TaCo2 (Fd-3m, No. 227) by TM → unit cell volume (Z = 8) 295.9 Å³
ZnCd3S4 (Pm-3m, No. 221) by DFT (r2SCAN) → unit cell volume 155.2 Å³, number of formula units Z 1, volume per atom 19.40 Å³
SrNi5P3 (Cmcm) by DFT (PBE) → unit cell volume (36 atoms) 491.0 Å³
Zr2NbMo3 (R-3m) by DFT (PBEsol) → unit cell volume (hexagonal axes) 328.0 Å³, number of atoms in the cell 18, volume per atom 18.22 Å³
Co4Pd6Pt4Be (I4/mmm, No. 139) by DFT (r2SCAN) → unit cell volume (Z = 2) 405.6 Å³, volume per atom 13.52 Å³
BaSrMg4O6 (C2/m) by PET-OMat-S (machine-learned potential) → unit cell volume 305.7 Å³, number of formula units Z 2
ordered RhNiAs0.5P0.5 (P4mm, No. 99) by hybrid DFT (HSE06) → unit cell volume (6 atoms) 73.42 Å³, volume per atom 12.24 Å³
Heusler LiPd2Ga (Fm-3m) by DFT (PBEsol) → unit cell volume 212.6 Å³, number of formula units Z 4, volume per atom 13.29 Å³
Sc2Pd3Ga (P-3m1) by DFT (r2SCAN) → unit cell volume 99.54 Å³, number of formula units Z 1
Nb8C5 (R-3m, No. 166) by SevenNet-l3i5 (machine-learned potential) → unit cell volume (hexagonal axes, Z = 3) 531.5 Å³, volume per atom 13.63 Å³
Au4NF (P-43m) by PBE+D3 → unit cell volume (6 atoms) 114.5 Å³
CuV2O4 (Fd-3m, No. 227) by DFT (PBEsol) (remark: not the ground state) → unit cell volume 561.2 Å³, number of formula units Z 8